At the r2SCAN+rVV10 level, Cmcm Pd3Te2(110) on R-3m SrUO4(01-12) shows a shortest nearest-neighbor distance across the interface of 2.17 Å and a potential step due to the interface dipole of 0.70 eV. At the r2SCAN+rVV10 level, P6/mmm LaCu2(10-11) on Pm-3m SrTiO3(100) shows a shortest nearest-neighbor distance across the interface of 2.51 Å and a potential step due to the interface dipole of -0.798 eV. At the r2SCAN+rVV10 level, Im-3m Mo (100) deposited on P42/mnm SnO2 (100) shows a shortest nearest-neighbor distance across the interface of 1.85 Å and a potential step due to the interface dipole of -2.11 eV. At the r2SCAN+rVV10 level, I-42d AgAlSe2 (110) deposited on Fd-3m Si (111) shows a shortest nearest-neighbor distance across the interface of 2.33 Å. According to r2SCAN+rVV10, R32 Ni3S2 (01-12) deposited on Cmce P (010) has a shortest nearest-neighbor distance across the interface of 2.15 Å. At the r2SCAN+rVV10 level, Pm-3m Fe4N (100) deposited on Pm-3m SrTiO3 (100) shows a shortest nearest-neighbor distance across the interface of 1.87 Å and a potential step due to the interface dipole of -0.240 eV. At the r2SCAN+rVV10 level, Im-3m Cs(110) on I4/mmm Bi2O2Se(103) shows a shortest nearest-neighbor distance across the interface of 2.81 Å. At the r2SCAN+rVV10 level, Cmcm ZrGe2 (010) deposited on I4/mmm Ba2SnO4 (001) shows a shortest nearest-neighbor distance across the interface of 1.89 Å and a potential step due to the interface dipole of 2.35 eV. According to r2SCAN+rVV10, I-42d SiO2 (001) deposited on Cmcm TlI (111) has a shortest nearest-neighbor distance across the interface of 2.35 Å. At the r2SCAN+rVV10 level, Cmcm Pd3Te2(110) on P-3m1 BaMg2As2(0001) shows a shortest nearest-neighbor distance across the interface of 2.50 Å and a potential step due to the interface dipole of 1.44 eV. According to r2SCAN+rVV10, Fm-3m TiC (100) deposited on C2/m MnPS3 (001) has a shortest nearest-neighbor distance across the interface of 2.91 Å and a potential step due to the interface dipole of 0.32 eV. According to r2SCAN+rVV10, Pm-3m CsCl (100) deposited on Fd-3m Si (100) has a shortest nearest-neighbor distance across the interface of 2.21 Å and a potential step due to the interface dipole of -0.641 eV. According to r2SCAN+rVV10, Fm-3m Cu (111) deposited on Pnma LaAsTe (101) has a shortest nearest-neighbor distance across the interface of 2.57 Å and a potential step due to the interface dipole of 1.13 eV. At the r2SCAN+rVV10 level, Fm-3m HfN (100) deposited on C2/m Lu2Si2O7 (110), fit 2 shows a shortest nearest-neighbor distance across the interface of 2.17 Å and a potential step due to the interface dipole of -0.606 eV. At the r2SCAN+rVV10 level, P63/mmc Ru (0001) deposited on P-3m1 La2O2Se (0001) shows a shortest nearest-neighbor distance across the interface of 2.19 Å and a potential step due to the interface dipole of 2.14 eV. According to r2SCAN+rVV10, I-42d ZnSnP2 (100) deposited on I-42d CdSnP2 (100), fit 2 has a distance between the closest film and substrate atoms of 2.42 Å. According to r2SCAN+rVV10, P63/mmc Co(10-11) on I-42d AgInSe2(110) has a shortest nearest-neighbor distance across the interface of 2.38 Å and a potential step due to the interface dipole of 0.08 eV. According to r2SCAN+rVV10, Pa-3 PdSb2(100) on F-43m LuNiSb(110) has a shortest nearest-neighbor distance across the interface of 2.61 Å and a potential step due to the interface dipole of 0.927 eV. According to r2SCAN+rVV10, Ibam Na3AgO2(110) on Fd-3m ZnGa2O4(100) has a shortest nearest-neighbor distance across the interface of 1.87 Å and a potential step due to the interface dipole of -3.96 eV. At the r2SCAN+rVV10 level, Pm-3m YbPd (111) deposited on P63/mmc BN (0001) shows a shortest nearest-neighbor distance across the interface of 2.65 Å and a potential step due to the interface dipole of 1.14 eV. According to r2SCAN+rVV10, P63/mmc Ru (0001) deposited on Pnma InSbS3 (001) has a shortest nearest-neighbor distance across the interface of 2.23 Å and a potential step due to the interface dipole of 0.523 eV. At the r2SCAN+rVV10 level, Pnma Co2Si (101) deposited on R-3m Ge4As2Te7 (0001) shows a shortest nearest-neighbor distance across the interface of 2.40 Å and a potential step due to the interface dipole of 0.258 eV. At the r2SCAN+rVV10 level, P42/mnm IrO2 (110) deposited on Fm-3m Mg2Sn (110) shows a shortest nearest-neighbor distance across the interface of 1.94 Å and a potential step due to the interface dipole of 2.30 eV. According to r2SCAN+rVV10, Cmce CoGe2 (110) deposited on Fm-3m PbS (110) has a shortest nearest-neighbor distance across the interface of 2.16 Å. According to r2SCAN+rVV10, Fm-3m Ag (111) deposited on P21/m PbTi3O7 (001) has a shortest nearest-neighbor distance across the interface of 2.26 Å and a potential step due to the interface dipole of -0.168 eV. According to r2SCAN+rVV10, P4/mmm MnPt (001) deposited on P-4m2 AlInP2 (001) [zincblende (100)] has a shortest nearest-neighbor distance across the interface of 2.39 Å. According to r2SCAN+rVV10, P63/mmc Ti2AlC(0001) on P63mc ZnO(10-10) has a shortest nearest-neighbor distance across the interface of 2.04 Å and a potential step due to the interface dipole of 0.22 eV. At the r2SCAN+rVV10 level, P-6m2 MoP(0001) on I-4 ZnGa2Se4(100) shows a shortest nearest-neighbor distance across the interface of 2.46 Å and a potential step due to the interface dipole of -1.48 eV. According to r2SCAN+rVV10, I4/mcm SrS2(001) on F-43m InAs(100) has a shortest nearest-neighbor distance across the interface of 2.31 Å and a potential step due to the interface dipole of 0.22 eV. At the r2SCAN+rVV10 level, Fm-3m Au (100) deposited on P4/nmm LaSF (001) shows a shortest nearest-neighbor distance across the interface of 2.49 Å and a potential step due to the interface dipole of 0.48 eV. At the r2SCAN+rVV10 level, Fm-3m Ag (110) deposited on R-3m KLaTe2 (0001), fit 3 shows a shortest nearest-neighbor distance across the interface of 2.98 Å and a potential step due to the interface dipole of 1.58 eV. According to r2SCAN+rVV10, I4/mmm Pt2Si(112) on P-4m2 AlInP2(112) [zincblende (110)] has a shortest nearest-neighbor distance across the interface of 2.34 Å and a potential step due to the interface dipole of 0.69 eV.